Simulation summary

At the HSE06 level, Pa2PBr2 in C2/m shows a largest unsigned sphere-projected magnetic moment among protactinium sites of 0.86 μ_B.
According to HSE06, CsPbNiF₆ in P312, No. 149 has a largest unsigned sphere-projected magnetic moment among nickel sites of 1.79 μ_B, a largest unsigned sphere-projected magnetic moment among lead sites of 0.19 μ_B and a largest unsigned sphere-projected magnetic moment among fluorine sites of 0.13 μ_B.
At the HSE06 level, TlSrCrF₆ in Imma, No. 74 shows a largest unsigned sphere-projected magnetic moment among chromium sites of 2.41 μ_B.
At the HSE06 level, RbKRu₂S₄ in C2, No. 5 shows a largest unsigned sphere-projected magnetic moment among ruthenium sites of 1.23 μ_B.
According to HSE06, Ag2P2O7 in C2/m has a largest unsigned sphere-projected magnetic moment among silver sites of 0.55 μ_B.
At the HSE06 level, SrLaMnNbO₆ in Pc, No. 7 shows a largest unsigned sphere-projected magnetic moment among manganese sites of 4.22 μ_B.
According to HSE06, MgGa₂VO₆ in P1, No. 1 has a largest unsigned sphere-projected magnetic moment among vanadium sites of 0.77 μ_B.
According to HSE06, Rb₃CrCl₆ in R3̄c, No. 167 has a largest unsigned sphere-projected magnetic moment among chromium sites of 2.78 μ_B.
At the HSE06 level, BaCu(PO4)F in P212121 shows a largest unsigned sphere-projected magnetic moment among copper sites of 0.79 μ_B.
At the HSE06 level, Ca6AlCr3Si6O24 in C2/c shows a largest unsigned sphere-projected magnetic moment among chromium sites of 2.47 μ_B.
According to HSE06, Zn(O₂)F₂ in P2/c, No. 13 has a largest unsigned sphere-projected magnetic moment among oxygen sites of 0.56 μ_B.
According to HSE06, C₄H₁₂CuN₁₀O₂ in P2₁/c, No. 14 has a largest unsigned sphere-projected magnetic moment among copper sites of 0.73 μ_B.